In2 Mo1 O6 [Pbcn, no. 60] by r²SCAN -> unit-cell volume (36 atoms) 434.9 Å³
As5 Ba4 P7 [P1, no. 1] by PET-MAD-S 1.6 (machine-learned potential) -> unit cell volume 430.3 Å³, number of formula units Z 1
Ni1 O3 Pb1 [Pm-3m, no. 221] by HSE12s -> unit cell volume 52.69 Å³, number of atoms in the cell 5
MnI2 [P-3m1] by HSE -> conventional cell volume (3 atoms) 114.2 Å³
Al2 Cr1 Ni3 [Cmmm, no. 65] by GGA-PBEsol -> cell volume V 140.6 Å³, number of formula units Z 2
MgSc2HfN4 [P2/m] by r²SCAN -> conventional cell volume (Z = 1) 89.98 Å³
Ir1 Rh1 Sn1 Zn1 [F-43m, no. 216] by PET-MAD-S 1.6 (machine-learned potential) -> cell volume (16 atoms) 239.8 Å³
Mg1 Nb4 O12 V1 [P1, no. 1] by r2SCAN+U -> unit cell volume 220.1 Å³, number of atoms in the cell 18
Ca2 Cl3 P1 Sn1 [P4/mmm, no. 123] by PET-MAD-S 1.6 (machine-learned potential) -> unit-cell volume 187.1 Å³, number of atoms in the cell 7, volume per atom 26.73 Å³
F6 Fe1 Na1 Sr1 [P212121, no. 19] by r2SCAN+U -> cell volume 518.0 Å³, number of formula units Z 4, volume per atom 14.39 Å³
LiBe2PbGe [P4/nmm] by PET-OMAD-S (machine-learned potential) -> unit cell volume 165.8 Å³, number of atoms in the cell 10
Cu3 Ga2 Pt2 [R3m, no. 160] by PET-OMat-S (machine-learned potential) -> cell volume V (hexagonal axes) 298.1 Å³, number of formula units Z 3
K3LaI3Br3 [R3] by r2SCAN+rVV10 -> volume of the conventional unit cell (hexagonal axes) 1296 Å³, number of atoms in the cell 30
S1 Sc1 [P63/mmc, no. 194] by r²SCAN -> unit-cell volume (Z = 4) 142.1 Å³
F6 Mn1 Rb1 V1 [P312, no. 149] by GGA-PBEsol -> volume of the conventional unit cell (Z = 1) 154.6 Å³
BaLa2In2S7 [Pbam] by vdW-DF2 -> unit cell volume 646.3 Å³, number of formula units Z 2
S1 Se1 V1 [P63mc, no. 186] by PBE+D3(BJ) -> unit-cell volume 107.2 Å³, number of formula units Z 2
3R-CuAlO2 by GGA-PBEsol -> cell volume V (hexagonal axes, 12 atoms) 118.9 Å³
Li4PaNp3S8 [R-3m] by r²SCAN -> cell volume (hexagonal axes, Z = 3) 1020 Å³, volume per atom 21.26 Å³
I2 Te1 [P42/mnm, no. 136] by DFT-LDA -> unit cell volume 253.2 Å³, number of formula units Z 2
Cs1 Cu1 F6 [R-3, no. 148] by r²SCAN -> unit-cell volume (hexagonal axes, 24 atoms) 392.6 Å³
Be2Ge2PSb2As [P1] by r²SCAN -> cell volume 174.3 Å³, number of formula units Z 1
Bi1 Se3 Sn1 [P21/m, no. 11] by rev-vdW-DF2 -> volume of the conventional unit cell 274.9 Å³, number of atoms in the cell 10, volume per atom 27.49 Å³
In2STe2 [Imm2] by HSE -> volume of the unit cell (Z = 2) 343.9 Å³